1. CGaV2 in R-3m: r2SCAN meta-GGA log moment slope with log volume 9.98, hydrostatic bulk modulus 164 GPa
2. Cd2O6PaSc in R3: r2SCAN meta-GGA energy above hull 51 meV/atom, cohesive energy 5.75 eV/atom, density 7.29 g/cm³, formation energy with spin-orbit coupling -2.801 eV/atom
3. KSi2O3N in P6322: r2SCAN meta-GGA net moment 0.0 μB/atom
4. GeMg2 in P31m, Zn atom occupying a Mg lattice site (4-fold site), 1 in 18: HSE06 hybrid DFT density of states within about 0.4 eV of the Fermi level 0.171 states/eV per atom
5. MgAg2Au in P4/mmm: r2SCAN meta-GGA plasma frequency 8.20 eV, rms Fermi velocity 12.8 ×10⁵ m/s, resistivity times mean free path 9.62 ×10⁻¹⁶ Ω m², lowest plasma frequency 8.03 eV, highest plasma frequency 8.54 eV, resistivity times mean free path along best axis 8.96 ×10⁻¹⁶ Ω m²
6. Ca3N2 in R-3c: r2SCAN meta-GGA energy above hull 17 meV/atom, cohesive energy 4.10 eV/atom, density 2.72 g/cm³; vs experiment: Ca3N2 (α, Ia-3): density = 2.67 g/cm³ (X-ray)
7. Yb4OCl6 in P63mc: r2SCAN shifted to the HSE06 gap refractive index at 589 nm (across c) 1.99, refractive index at 589 nm (along c) 2.03
8. B2 MgSc in Pm-3m: r2SCAN meta-GGA interband ε2 (3 eV) 6.9, interband ε2 (5 eV) 6.2
9. O6Sr3U in P2_1/c: r2SCAN meta-GGA energy above hull 6 meV/atom, cohesive energy 6.14 eV/atom, density 6.13 g/cm³, formation energy with spin-orbit coupling -3.375 eV/atom; vs experiment: O6Sr3U (P21): formation enthalpy = -3.3823 eV/atom (298.15 K, weighted average of two sets of experiments, solution calorimetry)
10. AgP15 in P-1, C atom occupying a P lattice site, site 2i at 0.12 0.65 0.64: r2SCAN+rVV10 with HSE06 band edges emission width at 300 K (electron capture at charge 0) 0.23 eV
11. CaMg2O6Te in R3, at 600 K: r2SCAN meta-GGA frequency below which heat is carried in 100 nm grains (50%) 90 cm-1, frequency below which heat is carried in 100 nm grains (90%) 228 cm-1
12. CdNY3 in Pm-3m: r2SCAN meta-GGA density of states within about 0.2 eV of the Fermi level 0.654 states/eV per atom, shear modulus (Hill average) 64.91 GPa, Young's modulus (Hill average) 155.7 GPa, elastic constant C11 170.1 GPa, elastic constant C12 44.26 GPa, elastic constant C44 66.29 GPa